DFT results

At the r²SCAN50 level, pseudowollastonite-type strontium metasilicate (+0.8% isotropic strain within the (100) plane) shows a calculated energy band gap of 9.6 eV.
According to HSE, Sr2CrF6 (P42/mnm) has a calculated energy band gap of 3.3 eV.